Within HSE06 hybrid DFT, orthorhombic SrPb3S4 in Cmmm, No. 65 is found to have a theoretical energy gap of 1.2 eV. Within optB86b-vdW, orthorhombic NiCu5Sn2 in Amm2, No. 38 is found to have a near-Fermi-level density of states (DOS, window half-width ≈ 0.2 eV) of 0.366 states/eV per atom. Within HSE06 hybrid DFT, a Be interstitial in wurtzite beryllium telluride in P63mc, No. 186 is found to have a (−1/−2) level relative to the valence band maximum of 2.61 eV and a (−1/−2) level's depth below the conduction band minimum of 0.31 eV. Within r²SCAN+rVV10, orthorhombic C10H12AgF4N2NbO3 in Cmme, No. 67 is found to have a m*_DOS (electrons) of 5.9 m0, an effective DOS Nc (T = 300 K) of 3.6e+20 cm^-3, an energy separation between the two lowest conduction bands of 0.00 eV, an effective mass (holes) of 6.2 m0, a valence-band density-of-states effective mass of 8.2 m0 and a Nv at 300 K of 5.9e+20 cm^-3. trigonal AlSiCN in P3m1, No. 156 ((11-20) in-plane biaxial strain of +3%, no out-of-plane cell relaxation) was studied in HSE06 hybrid DFT, where its theoretical energy gap equals 4.1 eV. Within MACE-MPA-0 (machine-learned potential), tetragonal Ti4NbCo in P4/mmm, No. 123 (shear strain of +4.5% between the [001] and [100] directions) is found to have a lowest q = 0 optical phonon frequency ν_opt (minus sign if imaginary) of 66.34 cm-1. Within r²SCAN+U, triclinic Ca2TiWO6 in P-1, No. 2 is found to have a single-crystal elastic constant C11 of 290 GPa, a single-crystal elastic constant C12 of 132 GPa, a single-crystal elastic constant C13 of 134 GPa, a single-crystal elastic constant C22 of 294 GPa, a single-crystal elastic constant C23 of 130 GPa and a single-crystal elastic constant C33 of 324 GPa. orthorhombic PtSiS in Pca21, No. 29 was studied in HSE06+SOC, where its thermoelectric power of the undoped crystal parallel to the a axis at 900 K equals -323 uV/K, its Seebeck coefficient Sb of the undoped material at 900 K equals -26 uV/K and its intrinsic Seebeck coefficient along the c axis at 900 K equals -440 uV/K. Within r2SCAN meta-GGA, tetragonal Sc2Pd6B in P4/mmm, No. 123 is found to have a reflectance dip wavelength of 390 nm and a reflectance R(λ_dip) of 43 %. A sheet of PdSe6I2 in P-1 (1 layer) was studied in r²SCAN+D3(BJ), where its cleavage energy Ecl equals 0.3 J/m2. Na3PaF8 in Pm-3m was studied in r2SCAN meta-GGA, where its avg. Bader charge (Na) equals 0.92 e, its avg. Bader charge (Pa) equals 3.28 e and its avg. Bader charge (F) equals -0.75 e. orthorhombic Ag5Al6 in Immm, No. 71 was studied in r2SCAN meta-GGA, where its near-Fermi-level density of states (DOS, window half-width ≈ 0.4 eV) equals 0.312 states/eV per atom. KCdRhF6 in Imma was studied in r2SCAN meta-GGA, where its per-atom electron population of the occupied K(3p) states equals 6.0, its mean energy of the filled potassium 3p states measured from the valence band edge equals -12.74 eV, its per-atom electron population of the occupied Cd(4d) states equals 9.9, its mean energy of the filled cadmium 4d states measured from the valence band edge equals -6.69 eV, its per-atom electron population of the occupied Rh(4d) states equals 7.0 and its mean energy of the filled rhodium 4d states measured from the valence band edge equals -1.96 eV. monoclinic SrCuRuO6 in C2, No. 5 was studied in r²SCAN+U, where its μ0M equals 0.097 T. Within r2SCAN meta-GGA, ZrTiO4 in P1 is found to have a RI for light linearly polarised in the direction θ = 86° (from z), φ = 95° (from x) of 2.272, a RI for light linearly polarised in the direction θ = 23° (from z), φ = −164° (from x) of 2.387 and a RI for light linearly polarised in the direction θ = 67° (from z), φ = 3° (from x) of 2.420. Within r2SCAN meta-GGA, rhombohedral Ti4InC2 in R-3m, No. 166 is found to have a per-atom electron population of the occupied C(2p) states of 3.4 and a centre of gravity of the occupied C 2p states with respect to the Fermi energy of -3.55 eV.